Computed values

PBEsol+DMFT at 600 K run on TiLaN2 (No. 129) finished: magnetic-ion contribution to the states at the poorer edge of the DMFT gap (0 if there is no gap or a wide band sets it) = 0.00 %
r²SCAN+DMFT at 600 K with a fixed double counting run on Fe5SiB2 (No. 140), double counting: fixed, bands: r2scan, kelvin: 600 finished: magnetic-ion contribution to the states at the poorer edge of the DMFT gap (0 if there is no gap or a wide band sets it) = 0.00 %
PBEsol+DMFT at 600 K with a fixed double counting run on Co5Fe6Mn (No. 65) finished: magnetic-ion contribution to the states at the poorer edge of the DMFT gap (0 if there is no gap or a wide band sets it) = 0.00 %, site-averaged persistent magnetic moment μ_Mn in DMFT = 2.60 μ_B
PBEsol+DMFT at 600 K with a fixed double counting run on Al2MnLu (No. 63), double counting: fixed, bands: pbesol, kelvin: 600 finished: magnetic-ion contribution to the states at the poorer edge of the DMFT gap (0 if there is no gap or a wide band sets it) = 0.00 %
PBEsol+DMFT at 600 K with J = 0.45 eV run on CrNb5O6 (P4/mmm), j: 0.45, double counting: following, bands: pbesol, kelvin: 600 finished: magnetic-ion contribution to the states at the poorer edge of the DMFT gap (0 if there is no gap or a wide band sets it) = 0.00 %
r²SCAN+DMFT at 600 K with a fixed double counting run on Mo6AlNiMg3N12 (No. 149), double counting: fixed, bands: r2scan, kelvin: 600 finished: magnetic-ion contribution to the states at the poorer edge of the DMFT gap (0 if there is no gap or a wide band sets it) = 0.00 %